Computed values

compound  symmetry  system  measured  method  result
half-Heusler TiIrSb  -  element: Sb  -  r2SCAN, harmonic  first phonon band gap edge ratio from r2SCAN (upper/lower, 1 when there is no gap) 1.11; r2SCAN zero-point vibrational energy 33.7 meV per atom; r²SCAN-calculated S$_{vib}$ at 298 K 93.9 J/(mol K); r²SCAN-calculated harmonic lattice heat capacity C$_{v}$ at 298 K 69.6 J/(mol K); r2SCAN Sb-projected mean phonon frequency ⟨ω⟩ 166 cm^-1; RMS displacement of Sb along one axis at 298 K (r2SCAN) 0.062 Å
LiSr3SbO6  R-3c  element: Sb  -  r2SCAN, harmonic  first phonon band gap edge ratio from r2SCAN (upper/lower, 1 when there is no gap) 1.11; r2SCAN zero-point vibrational energy 54.9 meV per atom; r²SCAN-calculated S$_{vib}$ at 298 K 258 J/(mol K); r2SCAN Sb-projected mean phonon frequency ⟨ω⟩ 246 cm^-1; r²SCAN average force constant of antimony 617 N/m; RMS displacement of Sb along one axis at 0 K (r2SCAN) 0.0291 Å
TlLuMg$_{3}$S$_{5}$ (thallium lutetium magnesium sulfide)  P2/m  -  -  r2SCAN+rVV10, harmonic  first phonon band gap edge ratio from r2SCAN (upper/lower, 1 when there is no gap) 1; r2SCAN zero-point vibrational energy 36.0 meV per atom; r²SCAN-calculated S$_{vib}$ at 298 K 316 J/(mol K)
CaRhH$_{3}$ (calcium rhodium hydride)  Pm-3m  -  -  r2SCAN, harmonic  first phonon band gap edge ratio from r2SCAN (upper/lower, 1 when there is no gap) 2.51; r2SCAN zero-point vibrational energy 117.1 meV per atom; r²SCAN-calculated S$_{vib}$ at 298 K 72.5 J/(mol K)
RbKNb$_{2}$O$_{6}$ (rubidium potassium niobium oxide)  Cm  -  -  r2SCAN, harmonic  first phonon band gap edge ratio from r2SCAN (upper/lower, 1 when there is no gap) 1.05; r2SCAN zero-point vibrational energy 60.9 meV per atom; r²SCAN-calculated S$_{vib}$ at 298 K 209 J/(mol K)
Zr3TcOs2  P-3m1  -  -  r2SCAN, harmonic  first phonon band gap edge ratio from r2SCAN (upper/lower, 1 when there is no gap) 1; r2SCAN zero-point vibrational energy 31.6 meV per atom; r²SCAN-calculated S$_{vib}$ at 298 K 191.4 J/(mol K)
HgV$_{2}$O$_{6}$ (mercury(II) metavanadate)  C2/m  -  -  r2SCAN+D4, harmonic  first phonon band gap edge ratio from r2SCAN (upper/lower, 1 when there is no gap) 1.02; r2SCAN zero-point vibrational energy 71.3 meV per atom; r²SCAN-calculated S$_{vib}$ at 298 K 185.4 J/(mol K)
NaAuTe  Pnma  element: Na  -  r2SCAN+rVV10, harmonic  first phonon band gap edge ratio from r2SCAN (upper/lower, 1 when there is no gap) 1.08; r2SCAN zero-point vibrational energy 17.7 meV per atom; r²SCAN-calculated S$_{vib}$ at 298 K 150.9 J/(mol K); r2SCAN Na-projected mean phonon frequency ⟨ω⟩ 119 cm^-1; r²SCAN average force constant of sodium 21 N/m; RMS displacement of Na along one axis at 0 K (r2SCAN) 0.0841 Å
CsSrAs (cesium strontium arsenide)  P4/nmm  element: Sr  -  r2SCAN, harmonic  first phonon band gap edge ratio from r2SCAN (upper/lower, 1 when there is no gap) 1; r2SCAN zero-point vibrational energy 16.4 meV per atom; r²SCAN-calculated S$_{vib}$ at 298 K 152.7 J/(mol K); r2SCAN Sr-projected mean phonon frequency ⟨ω⟩ 111 cm^-1; r²SCAN average force constant of strontium 72 N/m; RMS displacement of Sr along one axis at 0 K (r2SCAN) 0.047 Å
rock salt lanthanum monotelluride (LaTe)  Fm-3m  -  -  r2SCAN, harmonic  first phonon band gap edge ratio from r2SCAN (upper/lower, 1 when there is no gap) 1.21; r2SCAN zero-point vibrational energy 18.2 meV per atom; r²SCAN-calculated S$_{vib}$ at 298 K 92.2 J/(mol K)
WOCl$_{3}$ (tungsten(V) oxytrichloride)  P-1  -  -  r2SCAN+rVV10, harmonic  first phonon band gap edge ratio from r2SCAN (upper/lower, 1 when there is no gap) 1.1; r2SCAN zero-point vibrational energy 47.2 meV per atom; r²SCAN-calculated S$_{vib}$ at 298 K 146.5 J/(mol K)
antiperovskite Sr$_{3}$BiN  -  element: Sr  -  r2SCAN, harmonic  first phonon band gap edge ratio from r2SCAN (upper/lower, 1 when there is no gap) 1.1; r2SCAN zero-point vibrational energy 26.4 meV per atom; r²SCAN-calculated S$_{vib}$ at 298 K 202.5 J/(mol K); r²SCAN-calculated harmonic lattice heat capacity C$_{v}$ at 298 K 118.0 J/(mol K); r2SCAN Sr-projected mean phonon frequency ⟨ω⟩ 109 cm^-1; RMS displacement of Sr along one axis at 298 K (r2SCAN) 0.110 Å
Mg$_{2}$ZnF$_{6}$ (magnesium zinc fluoride)  P321  -  -  r2SCAN, harmonic  first phonon band gap edge ratio from r2SCAN (upper/lower, 1 when there is no gap) 1; r2SCAN zero-point vibrational energy 56.1 meV per atom; r²SCAN-calculated S$_{vib}$ at 298 K 183.6 J/(mol K)
Cs2ThBr6  Fm-3m  -  -  r2SCAN+rVV10, harmonic  first phonon band gap edge ratio from r2SCAN (upper/lower, 1 when there is no gap) 1.15; r2SCAN zero-point vibrational energy 15.1 meV per atom; r²SCAN-calculated S$_{vib}$ at 298 K 487.8 J/(mol K); r²SCAN-calculated harmonic lattice heat capacity C$_{v}$ at 298 K 220.5 J/(mol K)
BaPtHI  R3m  element: Ba  -  r2SCAN, harmonic  first phonon band gap edge ratio from r2SCAN (upper/lower, 1 when there is no gap) 1.2; r2SCAN zero-point vibrational energy 63.7 meV per atom; r²SCAN-calculated S$_{vib}$ at 298 K 171.6 J/(mol K); r2SCAN Ba-projected mean phonon frequency ⟨ω⟩ 74 cm^-1; r²SCAN average force constant of barium 55 N/m; RMS displacement of Ba along one axis at 0 K (r2SCAN) 0.0485 Å
Li$_{3}$MoO$_{4}$ (lithium molybdenum oxide)  P-1  -  -  r2SCAN, harmonic  first phonon band gap edge ratio from r2SCAN (upper/lower, 1 when there is no gap) 1; r2SCAN zero-point vibrational energy 72.8 meV per atom; r²SCAN-calculated S$_{vib}$ at 298 K 124.0 J/(mol K)
NaBO$_{2}$ (sodium metaborate)  P6$_{3}$/m  element: Na  NaBO2 (R-3c): standard entropy 73.5 J/(mol K) (298 K)  r2SCAN, harmonic  first phonon band gap edge ratio from r2SCAN (upper/lower, 1 when there is no gap) 1.33; r2SCAN zero-point vibrational energy 98.6 meV per atom; r²SCAN-calculated S$_{vib}$ at 298 K 73.2 J/(mol K); r2SCAN Na-projected mean phonon frequency ⟨ω⟩ 191 cm^-1; r²SCAN average force constant of sodium 57 N/m
NbFeSb  F-43m  element: Sb  -  r2SCAN, harmonic  first phonon band gap edge ratio from r2SCAN (upper/lower, 1 when there is no gap) 1; r2SCAN zero-point vibrational energy 38.2 meV per atom; r²SCAN-calculated S$_{vib}$ at 298 K 84.0 J/(mol K); r²SCAN-calculated harmonic lattice heat capacity C$_{v}$ at 298 K 68.4 J/(mol K); r2SCAN Sb-projected mean phonon frequency ⟨ω⟩ 168 cm^-1; RMS displacement of Sb along one axis at 298 K (r2SCAN) 0.059 Å
LiSrBi intermetallic  P4/nmm  element: Sr  -  r2SCAN, harmonic  first phonon band gap edge ratio from r2SCAN (upper/lower, 1 when there is no gap) 2.12; r2SCAN zero-point vibrational energy 28.2 meV per atom; r²SCAN-calculated S$_{vib}$ at 298 K 119.1 J/(mol K); r²SCAN-calculated harmonic lattice heat capacity C$_{v}$ at 298 K 70.2 J/(mol K); r2SCAN Sr-projected mean phonon frequency ⟨ω⟩ 94 cm^-1; RMS displacement of Sr along one axis at 298 K (r2SCAN) 0.118 Å
SrSi$_{2}$ (strontium disilicide)  P-3m1  -  -  r2SCAN, harmonic  first phonon band gap edge ratio from r2SCAN (upper/lower, 1 when there is no gap) 1.22; r2SCAN zero-point vibrational energy 40.4 meV per atom; r²SCAN-calculated S$_{vib}$ at 298 K 86.7 J/(mol K)
ThP$_{2}$ (thorium phosphide)  P2$_{1}$/m  -  -  r2SCAN+rVV10, harmonic  first phonon band gap edge ratio from r2SCAN (upper/lower, 1 when there is no gap) 1; r2SCAN zero-point vibrational energy 35.8 meV per atom; r²SCAN-calculated S$_{vib}$ at 298 K 92.4 J/(mol K)
ScAl$_{2}$ intermetallic  P6/mmm  -  -  r2SCAN, harmonic  first phonon band gap edge ratio from r2SCAN (upper/lower, 1 when there is no gap) 1; r2SCAN zero-point vibrational energy 44.6 meV per atom; r²SCAN-calculated S$_{vib}$ at 298 K 74.1 J/(mol K)
ScGeS$_{3}$  R-3  -  -  r2SCAN+rVV10, harmonic  first phonon band gap edge ratio from r2SCAN (upper/lower, 1 when there is no gap) 1.09; r2SCAN zero-point vibrational energy 42.8 meV per atom; r²SCAN-calculated S$_{vib}$ at 298 K 134.0 J/(mol K)
AuCu3-type ScIn$_{3}$  -  -  -  r2SCAN, harmonic  first phonon band gap edge ratio from r2SCAN (upper/lower, 1 when there is no gap) 1; r2SCAN zero-point vibrational energy 20.9 meV per atom; r²SCAN-calculated S$_{vib}$ at 298 K 170.0 J/(mol K)
LuAgMgS3  P3m1  -  -  r2SCAN, harmonic  first phonon band gap edge ratio from r2SCAN (upper/lower, 1 when there is no gap) 1; r2SCAN zero-point vibrational energy 33.1 meV per atom; r²SCAN-calculated S$_{vib}$ at 298 K 210.0 J/(mol K)
Li$_{4}$ZnPF$_{3}$  Cmcm  -  -  r2SCAN, harmonic  first phonon band gap edge ratio from r2SCAN (upper/lower, 1 when there is no gap) 1; r2SCAN zero-point vibrational energy 53.6 meV per atom; r²SCAN-calculated S$_{vib}$ at 298 K 194.4 J/(mol K)
ThIrSi (thorium iridium silicide)  P6$_{3}$/mmc  -  -  r2SCAN, harmonic  first phonon band gap edge ratio from r2SCAN (upper/lower, 1 when there is no gap) 1.57; r2SCAN zero-point vibrational energy 27.4 meV per atom; r²SCAN-calculated S$_{vib}$ at 298 K 125.1 J/(mol K)
RbAgAu2Se2  C2/m  element: Rb  -  r2SCAN+rVV10, harmonic  first phonon band gap edge ratio from r2SCAN (upper/lower, 1 when there is no gap) 1.25; r2SCAN zero-point vibrational energy 18.7 meV per atom; r²SCAN-calculated S$_{vib}$ at 298 K 299.4 J/(mol K); r2SCAN Rb-projected mean phonon frequency ⟨ω⟩ 62 cm^-1; r²SCAN average force constant of rubidium 21 N/m; RMS displacement of Rb along one axis at 0 K (r2SCAN) 0.0603 Å
NaCl-type yttrium monotelluride (YTe)  -  -  -  r2SCAN+rVV10, harmonic  first phonon band gap edge ratio from r2SCAN (upper/lower, 1 when there is no gap) 1.06; r2SCAN zero-point vibrational energy 20.4 meV per atom; r²SCAN-calculated S$_{vib}$ at 298 K 89.8 J/(mol K)
KZnAs  P-6m2  element: K  -  r2SCAN, harmonic  first phonon band gap edge ratio from r2SCAN (upper/lower, 1 when there is no gap) 1; r2SCAN zero-point vibrational energy 24.9 meV per atom; r²SCAN-calculated S$_{vib}$ at 298 K 117.3 J/(mol K); r2SCAN K-projected mean phonon frequency ⟨ω⟩ 109 cm^-1; r²SCAN average force constant of potassium 29 N/m; RMS displacement of K along one axis at 0 K (r2SCAN) 0.0648 Å
Rb$_{2}$SrBeI$_{6}$ (rubidium strontium beryllium iodide)  Cmc2$_{1}$  -  -  r2SCAN, harmonic  first phonon band gap edge ratio from r2SCAN (upper/lower, 1 when there is no gap) 1.09; r2SCAN zero-point vibrational energy 18.6 meV per atom; r²SCAN-calculated S$_{vib}$ at 298 K 525 J/(mol K)
TlCoMn$_{3}$O$_{8}$ (thallium cobalt manganese oxide)  R-3m  -  -  harmonic phonons (r2SCAN+rVV10, with PBEsol+U's Born charges)  first phonon band gap edge ratio from r2SCAN (upper/lower, 1 when there is no gap) 1.03; r2SCAN zero-point vibrational energy 75.9 meV per atom; r²SCAN-calculated S$_{vib}$ at 298 K 231 J/(mol K); r²SCAN-calculated harmonic lattice heat capacity C$_{v}$ at 298 K 230 J/(mol K)